compound & space group & functional & volume of the conventional unit cell [Å³] & number of formula units Z \\
\hline
MgNa2GeS4 & I-42m & DFT-PBEsol & 321.2 & 2 \\